PBEsol gives rhombohedral LuNaS2 [No. 166] a cell volume (hexagonal axes) of 253.9 Å³ and a number of atoms in the cell of 12.

SevenNet-0 (machine-learned potential) gives triclinic Ga3ScO6 [No. 1] a cell volume V of 110.1 Å³ and a number of atoms in the cell of 10.

r²SCAN+rVV10 predicts that monoclinic Bi2AgKO4 [No. 12] has a cell volume V of 301.6 Å³ and a number of formula units Z of 2.

r2SCAN gives tetragonal CdSO4 [No. 141] a unit cell volume (Z = 4) of 290.4 Å³.